Computed values

## Ge4Si5C3 (Pm), at 12 GPa
r2SCAN results
longest C bond length in the first coordination shell: 2.038 Å
volume change: -9.205 %